First-principles data

| crystal | symmetry | system | theory | remark | result |
|---|---|---|---|---|---|
| NScTi | P6̄m2 | using the ScZrN cell parameters | DFT-HSE06 | - | lowest optical phonon at the zone centre (negative if imaginary) 70.24 cm⁻¹ |
| Ca₅Ga₂Mn₄O₁₆Sr | Pm | - | r2SCAN+U | - | elastic constant (C46) -0.2 GPa |
| NiSe₃U | Pnma | - | DFT-r2SCAN | - | states at the Fermi level 0.080 per eV per atom |
| K2CaTiSe4 | P2/m | - | DFT-HSE06 | - | formation energy -1.50 eV/atom |
| Cl₆HgMnTl₂ | C2/m | - | r2SCAN+U+rVV10 | - | sizes of spin moments (with spin-orbit coupling, Mn) 4.44 μB |
| Chevrel-phase Mo₃S₄ | - | neutral sulfur vacancy (V_S), Wyckoff position 6c at (0, 0, 0.22), S-rich limit | DFT-r2SCAN | - | formation energy 2.74 eV |
| Zn3Sn on amorphous Al2O3 | - | - | DFT-r2SCAN | a learned potential made the glass; this method failed a lab check: effective work function on HfO₂ | effective work function 4.073 eV |
| Ni₃Sb/GaN(101̄0) interface | - | - | DFT-r2SCAN | - | interface energy 1.35 J/m² |
| B₂CaS₆Sn | R3̄ | 119Sn Mössbauer spectrum | DFT-r2SCAN | - | isomer shift against CaSnO3 or SnO2 (Sn) 1.27 mm/s; quadrupole splitting (Sn) 0.01 mm/s; field gradient Vzz (Sn) -0.078 ×10²¹ V/m²; field gradient's asymmetry (Sn) 0.00 |
| In₃MgSr | F222 | - | DFT (LDA) | - | density of states within about 0.4 eV of the Fermi level 0.308 states/eV per atom |
| Al₃Co₂Ni₂Pt | Cmmm | neutral nickel vacancy (V_Ni), 32-atom supercell | DFT-HSE06 | - | density of states within about 0.4 eV of the Fermi level 0.411 states/eV per atom |
| cuprous telluride | C2/m | neutral tellurium vacancy (V_Te), supercell size: 24 atoms, chemical potential limit: Te-rich | rVV10 | - | formation energy 1.54 eV |
| Hf₂LaPd₉ | P4/mmm | gold at the palladium position (Au_Pd) (site 1 of 4), substituted fraction x = 1/18 | OFR2 | doubtful: it includes the strain energy of another functional's geometry | substitution energy 0.68 eV |
| Sc3NiZn8 | R3m | - | DFT-r2SCAN | - | electrons per atom (filled shells, Sc 3d) 2.2; band centre from the Fermi level (filled shells, Sc 3d) -1.70 eV; electrons per atom (filled shells, Ni 3d) 9.0; band centre from the Fermi level (filled shells, Ni 3d) -1.64 eV; electrons per atom (filled shells, Zn 3d) 10; band centre from the Fermi level (filled shells, Zn 3d) -7.68 eV |
| Cd₂MgTe₃ | Cc | tellurium-on-cadmium antisite (Te_Cd), 4a position (0.0, 0.42, 0.0), optimal growth conditions for forming this defect | r2SCAN+rVV10 with HSE06 band edges | - | formation energy with Fermi level at valence band top (charge +2) 0.88 eV; formation energy with Fermi level at valence band top (charge +1) 1.11 eV; formation energy with Fermi level at valence band top (charge 0) 1.76 eV; formation energy with Fermi level at valence band top (charge -1) 3.21 eV; formation energy with Fermi level at valence band top (charge -2) 4.75 eV |
| FO₁₇Pr₅Se₃Si₂ | P1̄ | sulfur at the fluorine position (S_F) | r2SCAN with HSE06 band edges | further charges may be stable | emission width at 300 K (electron capture at charge 0) 0.70 eV |